Calculated properties

Formula, Symmetry, Theory, Remark, Result
CsSrBi, P4/nmm, PBEsol+D3(BJ), -, volume of the conventional unit cell 269.2 Å³; number of formula units Z 2; volume per atom 44.86 Å³
Ba2SnI6, C2/m, rVV10, -, volume of the conventional unit cell (Z = 2) 832.1 Å³; volume per atom 46.23 Å³
MgPbMn2Te4, R3m, HSE06, not the ground state, "volume of the conventional unit cell (hexagonal axes, Z = 3) 871.2 Å³; volume per atom 36.30 Å³"
MnK2O4, Pnma, r2SCAN+U, -, volume of the conventional unit cell 457.2 Å³; number of atoms in the cell 28
TiZrPb2O6, I4mm, MACE-MPA-0 (machine-learned potential), -, volume of the conventional unit cell (20 atoms) 283.7 Å³
Li3CaTaO5, Cm, r2SCAN, -, volume of the conventional unit cell (Z = 2) 221.0 Å³
Zn2CdMgS4, Amm2, PBEsol, -, volume of the conventional unit cell 360.1 Å³; number of formula units Z 2
GaS, Pnnm, r2SCAN, -, volume of the conventional unit cell (8 atoms) 182.7 Å³; volume per atom 22.84 Å³
FeV2SbO8, Immm, r2SCAN+U, -, volume of the conventional unit cell 250.6 Å³; number of atoms in the cell 24
Bi2O2S, Amm2, r2SCAN+rVV10, -, volume of the conventional unit cell (10 atoms) 189.3 Å³
PdNiRh4La2B2, I4/mmm, HISS, -, volume of the conventional unit cell 301.0 Å³; number of formula units Z 2
LiSbS2, C2/c, r2SCAN+D3(BJ), -, volume of the conventional unit cell 327.3 Å³; number of atoms in the cell 16
Ni2PtMn3Sb3, P3m1, PBEsol, -, volume of the conventional unit cell (Z = 1) 156.5 Å³
V2NiO6, P-1, PET-OMat-S (machine-learned potential), -, volume of the conventional unit cell (Z = 3) 308.8 Å³
ZrSSe, P3m1, LDA, -, volume of the conventional unit cell (3 atoms) 67.32 Å³
CrVO4-type AlPO4, -, LDA, -, volume of the conventional unit cell 225.9 Å³; number of atoms in the cell 24; volume per atom 9.411 Å³
BaSrIrMg, R3m, MACE-MPA-0 (machine-learned potential), -, "volume of the conventional unit cell (hexagonal axes, 12 atoms) 439.8 Å³; volume per atom 36.65 Å³"
Co3NiGe8, C2, r2SCAN, -, volume of the conventional unit cell 341.4 Å³; number of formula units Z 2; volume per atom 14.23 Å³
CdSr2O3, P-3m1, r2SCAN, -, volume of the conventional unit cell 93.51 Å³; number of atoms in the cell 6
AlInAsSb, R3m, MACE-MPA-0 (machine-learned potential), -, volume of the conventional unit cell (hexagonal axes) 352.0 Å³; number of atoms in the cell 12
TlSbF6, R-3, PBEsol, -, volume of the conventional unit cell (hexagonal axes) 390.5 Å³; number of atoms in the cell 24
Ni2NaS3, P-3m1, r2SCAN, -, volume of the conventional unit cell 218.6 Å³; number of formula units Z 2
L12 Ni3Fe, Pm-3m, optB88-vdW, -, volume of the conventional unit cell 44.11 Å³; number of atoms in the cell 4; volume per atom 11.03 Å³
PbCsSb, Imm2, r2SCAN+rVV10, -, volume of the conventional unit cell 489.2 Å³; number of formula units Z 4